First-principles data

trigonal Rb₃Cu₂CoCl₉ (space group P3̄m1)
functional: r2SCAN+U
m(Cu): -0.53 μB
m(Co): 2.59 μB

Fe4O3F5 (space group Cmcm)
functional: r2SCAN+U
elastic shear modulus: 58 GPa
Young's modulus of elasticity: 155 GPa